DFT results

formula; symmetry; functional; result
Bi4ScY2La; P2/m; r2SCAN+rVV10; "V_zz at the La nucleus 0.75 ×10²¹ V/m²; La quadrupolar asymmetry parameter η_Q 0.76; absolute value of the nuclear quadrupole coupling constant of lanthanum 3.74 MHz; position of the highest-frequency peak in the lanthanum NQR spectrum 0.751 MHz; V_zz at the Sc nucleus -0.22 ×10²¹ V/m²; Sc quadrupolar asymmetry parameter η_Q 0.38"
AlC3NH8Cl2; P-1; r2SCAN+rVV10; "V_zz at the N nucleus -6.33 ×10²¹ V/m²; N quadrupolar asymmetry parameter η_Q 0.84; absolute value of the nuclear quadrupole coupling constant of nitrogen 3.13 MHz; position of the highest-frequency peak in the nitrogen NQR spectrum 3.00 MHz; V_zz at the Al nucleus -0.89 ×10²¹ V/m²; Al quadrupolar asymmetry parameter η_Q 0.70"
SnGa3In4Ba2; P-4m2; r2SCAN; "V_zz at the Ba nucleus 2.40 ×10²¹ V/m²; Ba quadrupolar asymmetry parameter η_Q 0.39; absolute value of the nuclear quadrupole coupling constant of barium 13.7 MHz; position of the highest-frequency peak in the barium NQR spectrum 7.00 MHz; V_zz at the Sn nucleus -13.2 ×10²¹ V/m²; Sn quadrupolar asymmetry parameter η_Q 0.00"
Sc3ZrNi; C2/m; r2SCAN; "V_zz at the Zr nucleus 3.94 ×10²¹ V/m²; Zr quadrupolar asymmetry parameter η_Q 0.58; absolute value of the nuclear quadrupole coupling constant of zirconium 16.8 MHz; position of the highest-frequency peak in the zirconium NQR spectrum 4.75 MHz; V_zz at the Ni nucleus -1.83 ×10²¹ V/m²; Ni quadrupolar asymmetry parameter η_Q 0.27"
Ba2OSe; Pmn21; r2SCAN+rVV10; "V_zz at the O nucleus -0.24 ×10²¹ V/m²; O quadrupolar asymmetry parameter η_Q 0.76; absolute value of the nuclear quadrupole coupling constant of oxygen 0.147 MHz; position of the highest-frequency peak in the oxygen NQR spectrum 0.041 MHz; V_zz at the Se nucleus -3.89 ×10²¹ V/m²; Se quadrupolar asymmetry parameter η_Q 0.76"
C3H3NOS2; P21/c; r2SCAN+rVV10; "V_zz at the O nucleus -13.8 ×10²¹ V/m²; O quadrupolar asymmetry parameter η_Q 0.26; absolute value of the nuclear quadrupole coupling constant of oxygen 8.54 MHz; position of the highest-frequency peak in the oxygen NQR spectrum 2.53 MHz; V_zz at the N nucleus -5.14 ×10²¹ V/m²; N quadrupolar asymmetry parameter η_Q 0.52"
ZnAuAgCu; I-4m2; r2SCAN; "V_zz at the Cu nucleus -0.68 ×10²¹ V/m²; Cu quadrupolar asymmetry parameter η_Q 0.00; absolute value of the nuclear quadrupole coupling constant of copper 3.61 MHz; position of the highest-frequency peak in the copper NQR spectrum 1.80 MHz; V_zz at the Ag nucleus 3.67 ×10²¹ V/m²; Ag quadrupolar asymmetry parameter η_Q 0.00"
Rh6BaAs4; P-6m2; r2SCAN; "V_zz at the Ba nucleus -1.14 ×10²¹ V/m²; Ba quadrupolar asymmetry parameter η_Q 0.00; absolute value of the nuclear quadrupole coupling constant of barium 6.52 MHz; position of the highest-frequency peak in the barium NQR spectrum 3.26 MHz"
SnAu2Ba2P; P-6m2; r2SCAN; "V_zz at the Ba nucleus -3.82 ×10²¹ V/m²; Ba quadrupolar asymmetry parameter η_Q 0.00; absolute value of the nuclear quadrupole coupling constant of barium 21.8 MHz; position of the highest-frequency peak in the barium NQR spectrum 10.9 MHz; V_zz at the Sn nucleus -10.2 ×10²¹ V/m²; Sn quadrupolar asymmetry parameter η_Q 0.00"
Al3Zn4AgLa2; P-4m2; r2SCAN; "V_zz at the La nucleus 5.36 ×10²¹ V/m²; La quadrupolar asymmetry parameter η_Q 0.38; absolute value of the nuclear quadrupole coupling constant of lanthanum 26.7 MHz; position of the highest-frequency peak in the lanthanum NQR spectrum 5.63 MHz; V_zz at the Ag nucleus 0.20 ×10²¹ V/m²; Ag quadrupolar asymmetry parameter η_Q 0.00"
La3ThN4; Cmmm; r2SCAN; "V_zz at the Th nucleus 11.7 ×10²¹ V/m²; Th quadrupolar asymmetry parameter η_Q 0.11; absolute value of the nuclear quadrupole coupling constant of thorium 883 MHz; position of the highest-frequency peak in the thorium NQR spectrum 264 MHz"
MnAgTl2Br5; Cmc21; r2SCAN+U+rVV10; "V_zz at the Ag nucleus 8.69 ×10²¹ V/m²; Ag quadrupolar asymmetry parameter η_Q 0.73; V_zz at the Mn nucleus 1.19 ×10²¹ V/m²; Mn quadrupolar asymmetry parameter η_Q 0.26; absolute value of the nuclear quadrupole coupling constant of manganese 9.51 MHz; position of the highest-frequency peak in the manganese NQR spectrum 2.81 MHz"
ZnTlLiSe2; C2/m; r2SCAN; "V_zz at the Li nucleus 0.028 ×10²¹ V/m²; Li quadrupolar asymmetry parameter η_Q 0.54; absolute value of the nuclear quadrupole coupling constant of lithium 0.027 MHz; position of the highest-frequency peak in the lithium NQR spectrum 0.014 MHz; V_zz at the Tl nucleus 5.90 ×10²¹ V/m²; Tl quadrupolar asymmetry parameter η_Q 0.68"
OsSc3O; Cmcm; r2SCAN; "V_zz at the O nucleus 2.05 ×10²¹ V/m²; O quadrupolar asymmetry parameter η_Q 0.60; absolute value of the nuclear quadrupole coupling constant of oxygen 1.27 MHz; position of the highest-frequency peak in the oxygen NQR spectrum 0.359 MHz"
ordered RhGa0.5Al0.5; P4/mmm; r2SCAN; "V_zz at the Al nucleus 0.31 ×10²¹ V/m²; Al quadrupolar asymmetry parameter η_Q 0.00; absolute value of the nuclear quadrupole coupling constant of aluminum 1.11 MHz; position of the highest-frequency peak in the aluminum NQR spectrum 0.333 MHz"
Al3Au2RhHf3; P-62m; r2SCAN; "V_zz at the Al nucleus -1.19 ×10²¹ V/m²; Al quadrupolar asymmetry parameter η_Q 0.26; absolute value of the nuclear quadrupole coupling constant of aluminum 4.23 MHz; position of the highest-frequency peak in the aluminum NQR spectrum 1.25 MHz"